Computed values

[MACE-MPA-0 (machine-learned potential)] monoclinic FeCu₂ (P2₁/m) (remark: not the ground state): unit cell volume (Z = 2) = 72.30 Å³, volume per atom = 12.05 Å³